First-principles data

Compound & Space group & Case & Functional & Result \\
\hline
RuCo2Pt2Al5 & Amm2 & - & PBEsol+DMFT & coefficient of the T-linear term in the electronic heat capacity 9.36 mJ/(mol K²) \\
V$_{2}$PdAuS$_{4}$ & P-3m1 & - & PBEsol+DMFT & coefficient of the T-linear term in the electronic heat capacity 11.896 mJ/(mol K²) \\
isokite (CaMg(PO$_{4}$)F) & - & - & DFT-r2SCAN & heat capacity at 50 K and constant volume 17.6 J/(mol K); heat capacity at 100 K and constant volume 53.6 J/(mol K); heat capacity at 200 K and constant volume 107.2 J/(mol K); heat capacity at 298 K and constant volume 137.6 J/(mol K); heat capacity at 600 K and constant volume 176.8 J/(mol K); heat capacity at 1000 K and constant volume 190.4 J/(mol K) \\
Cs$_{2}$CdV$_{2}$O$_{6}$Cl$_{2}$ & Cm & - & DFT-r2SCAN & heat capacity at 50 K and constant volume 109 J/(mol K); heat capacity at 100 K and constant volume 176 J/(mol K); heat capacity at 200 K and constant volume 234 J/(mol K); heat capacity at 298 K and constant volume 264 J/(mol K); heat capacity at 600 K and constant volume 302 J/(mol K); heat capacity at 1000 K and constant volume 316 J/(mol K) \\
hexagonal cesium nickel fluoride (CsNiF3) & P6$_{3}$/mmc & - & r2SCAN+U & heat capacity at 50 K and constant volume 34.0 J/(mol K); heat capacity at 100 K and constant volume 63.5 J/(mol K); heat capacity at 200 K and constant volume 97.5 J/(mol K); heat capacity at 298 K and constant volume 110.5 J/(mol K); heat capacity at 600 K and constant volume 121.0 J/(mol K); heat capacity at 1000 K and constant volume 123.5 J/(mol K) \\
WRuIr2 & Ama2 & - & DFT-r2SCAN & ΔE$_{hull}$ 16 meV per atom; E$_{coh}$ per atom 7.47 eV atom⁻¹; DOS at the Fermi level 0.39 per eV per atom; γ$_{band}$ 3.72 mJ/(mol K²); density 19.46 g/cm^3; SOC-corrected formation energy -0.339 eV atom⁻¹ \\
pyrochlore Tm$_{2}$Mn$_{2}$O$_{7}$ & - & - & r2SCAN+U & vibrational entropy at 50 K 14 J/(mol K); vibrational entropy at 100 K 47 J/(mol K); vibrational entropy at 200 K 124 J/(mol K); vibrational entropy at 298 K 197 J/(mol K); vibrational entropy at 600 K 359 J/(mol K); vibrational entropy at 1000 K 492 J/(mol K) \\
YbNiAl$_{2}$ & Cmcm & - & DFT-r2SCAN & ΔE$_{hull}$ 0.0 meV per atom; E$_{coh}$ per atom 4.05 eV atom⁻¹; DOS at the Fermi level 1.26 per eV per atom; γ$_{band}$ 11.84 mJ/(mol K²); density 6.75 g/cm^3; SOC-corrected formation energy -0.605 eV atom⁻¹ \\
alpha2-trititanium aluminide (Ti3Al) & - & - & PBEsol+DMFT & coefficient of the T-linear term in the electronic heat capacity 7.828 mJ/(mol K²) \\
Sc$_{6}$Ge$_{2}$SiTe$_{3}$ & C2/m & - & DFT-r2SCAN & ΔE$_{hull}$ 31 meV per atom; E$_{coh}$ per atom 4.76 eV atom⁻¹; DOS at the Fermi level 0.14 per eV per atom; γ$_{band}$ 4.1 mJ/(mol K²); density 4.90 g/cm^3; SOC-corrected formation energy -1.143 eV atom⁻¹ \\
LaCoAs & I4$_{1}$md & - & PBEsol+DMFT & coefficient of the T-linear term in the electronic heat capacity 12.993 mJ/(mol K²) \\
tetragonal UAg$_4$Se$_5$ & No. 87 & - & DFT-r2SCAN & ΔE$_{hull}$ 23 meV per atom; E$_{coh}$ per atom 3.51 eV atom⁻¹; DOS at the Fermi level 0.32 per eV per atom; γ$_{band}$ 7.4 mJ/(mol K²); density 7.91 g/cm^3; SOC-corrected formation energy -0.560 eV atom⁻¹ \\
CoRu$_{2}$Cu & P4/mmm & - & PBEsol+DMFT & coefficient of the T-linear term in the electronic heat capacity 25.464 mJ/(mol K²) \\
NbMo3Se7Te & P3m1 & -2% biaxial strain in the (0001) plane & PBEsol+DMFT & coefficient of the T-linear term in the electronic heat capacity 8.69 mJ/(mol K²) \\
Tb$_{5}$Si$_{3}$B & P6$_{3}$/mcm & - & DFT-r2SCAN & ΔE$_{hull}$ 166 meV per atom; DOS at the Fermi level 0.76 per eV per atom; γ$_{band}$ 16.02 mJ/(mol K²); density 7.25 g/cm^3 \\
Sc$_{2}$ZrGa & P4/mmm & - & DFT-r2SCAN & ΔE$_{hull}$ 89 meV per atom; E$_{coh}$ per atom 4.47 eV atom⁻¹; DOS at the Fermi level 0.78 per eV per atom; γ$_{band}$ 7.36 mJ/(mol K²); density 4.97 g/cm^3 \\